Calculated properties

compound	space group	theory	conventional cell volume [Å³]	number of formula units Z	volume per atom [Å³]
orthorhombic PbCl2 (lead chloride)	Pca2_1, no. 29	r²SCAN+rVV10	340.7	4	28.39